DFT results

When Lu2NbO5(OH) [P-1] (spin polarisation off) is calculated with r2SCAN, the calculated density is 8.02 g cm⁻³ and the energy of cohesion is 6.61 eV per atom.
We ran PBE on TiVCSe [Pnma] and found that its calculated density is 6.11 g cm⁻³, its energy relative to the most stable decomposition products is 72 meV per atom, its energy of cohesion is 6.11 eV per atom and its DOS at the Fermi level is 0.41 per eV per atom.